Computed values

When Ga4SnSb2Te (I-42m) (temperature: 600, carriers: electrons, doping: 19) is calculated with r2SCAN meta-GGA, the rate at which polar phonons scatter electrons in the pure crystal at 600 K is 7.5 per ps, the electrons' deformation potential is 8.1 eV and the electronic permittivity, as AMSET was given it is 15.6.